Computed values

Task: estimate the r2SCAN+rVV10 result for MgInNpCl6 (P-31c).
Answer: magnitude of the Np spin magnetic moment with spin-orbit coupling 3.55 μ_B and total spin magnetization with SOC 3.87 μB per formula unit

Task: estimate the r2SCAN meta-GGA result for Ba3InSb2O9 (P-3m1).
Answer: light transmittance τ_v of a 10 nm layer 92 %, spectral extent of optical hyperbolicity 0.72 eV and mean imaginary part of the interband dielectric function from 800 to 2500 nm 0.96

Task: estimate the r2SCAN+U result for Mn3GeO6 (R3).
Answer: bulk elastic modulus 181 GPa

Task: estimate the r2SCAN meta-GGA result for Hf2SnP (P63/mmc).
Answer: bare Drude plasma energy 4.26 eV, minimum unscreened plasma energy over polarizations 4.08 eV, first (lowest) plasmon energy 17.86 eV, α_s (opaque sample) 46 %, light transmittance τ_v of a 10 nm layer 25 % and spectral extent of optical hyperbolicity 0.00 eV

Task: estimate the r2SCAN meta-GGA result for Ca2GaTaO6 (C2/m).
Answer: K/μ 2.01, compressional wave velocity 7.11 km/s, transverse speed of sound 3.89 km/s, Debye sound velocity v_D 4.34 km/s, T_D 571 K and minimum lattice thermal conductivity κ_min 1.6 W/(m K)

Q: What does r2SCAN meta-GGA give for YNb3O9 (P21)?
A: The shear modulus is 78 GPa and the Young's modulus is 197 GPa.

Task: estimate the r2SCAN with HSE06 band edges result for Ca on In's site in Ca3In2Si3O12 (Ia-3d).
Answer: ZPL energy for electron capture by the 0 charge state 4.19 eV, relaxation energy for electron capture in charge state 0 1.36 eV, mean phonon energy ħω for electron capture at q = 0 66 meV, lower bound on the HR factor for electron capture at charge 0 20.5, classical electron capture barrier ΔE_b (initial charge 0) 1.48 eV and luminescence peak if a centre of charge 0 captures an electron radiatively 2.84 eV

Task: estimate the r2SCAN meta-GGA result for SrZnSe2 (Pnma).
Answer: hydrogenic acceptor ionization energy E_A 131.19 meV, orbit radius of an acceptor-bound hole in the hydrogenic model 3.9 Å, ionisation energy of a hydrogen-like donor 19.42 meV, effective Bohr radius of a hydrogenic donor 26.3 Å and effective static dielectric constant seen by a point charge 14.0